Computed values

rev-vdW-DF2+SOC gives Ge2MnTe4 in C2/m a N(E) within ~0.4 eV of EF of 0.457 states/eV per atom, a largest atomic spin magnetic moment of 3.628 μB and a maximum on-site orbital magnetic moment (absolute value) of 0.058 μB.

vdW-DF-cx gives osmium digermanide in C2/m a unit-cell edge length a of 9.015 Å, a lattice parameter b of 3.098 Å, a unit-cell edge length c of 7.679 Å and a unit-cell angle β of 119.18 degrees.

r2SCAN gives ZrN in P63/mmc (no spin) a D_calc of 6.19 g cm⁻³, a cohesion energy of 7.01 eV per atom and a N(EF) of 0.396 per eV per atom. Measurements on ZrN (NaCl type, Fm-3m) find a cohesive energy of 7.52 eV per atom. Measurements on ZrN (cubic, Fm-3m) find a density of 7.3 g/cm³ (293 K).

r2SCAN+rVV10 predicts that Ba2Bi2O2Se3 in C2/m has an electron effective mass along b of 0.14 mₑ, an electron mass 16° off the a-axis of 3.1 mₑ and an electron effective mass at 16° from the normal to the ab plane of 5.2 mₑ.

r2SCAN with spin–orbit coupling predicts that Pb3TiO6 in Cmc21 (remark: The undoped crystal's own electrons and holes change the coefficient by 10 μV/K or more up to 10¹⁸ per cm³ at 900 K, and the second set's often at heavier doping and lower temperature too. Those values hang on the gap, and on giving electrons and holes the same relaxation time. r2SCAN usually makes a gap too narrow. HSE06 gives these bands a gap of 1.93 eV) has an intrinsic Seebeck coefficient along the a axis at 900 K of -193 μV K⁻¹, an intrinsic Seebeck coefficient along the b axis at 900 K of 206 μV K⁻¹ and an undoped c-axis Seebeck coefficient at 900 K of -448 μV K⁻¹.

r2SCAN+U gives KLiMnO2 in C2/m a total magnetic moment per atom of 0.0 Bohr magnetons per atom.

PBEsol gives KBeSb in P-6m2 an average volume per atom of 27 A^3/atom.

r2SCAN predicts that Y3Cu2Au4 in C2/m has an average Y Bader charge of 1.80 e, an average Cu Bader charge of -0.30 e and an average Au Bader charge of -1.20 e.

r2SCAN gives ScCoB4 in Pbam (remark: without LO-TO splitting) a maximum zone-center phonon frequency (no LO-TO splitting) of 997 1/cm.

r2SCAN+rVV10 predicts that Ta2NbSe2S4 in P3m1 has an average volume per atom of 21 A^3/atom.

r2SCAN+D3(BJ)-ATM predicts that a (110) slab of WRuGe2 in Fm-3m (d_slab = 4.3 Å) (remark: doubtful) has a N(E) within ~0.2 eV of EF of 0.552 states/eV per atom.

r2SCAN predicts that ScHf5Fe6 in Immm has a DOS(EF) (with SOC) of 0.19 per eV per atom and an E_coh (SOC) of 5.26 eV per atom.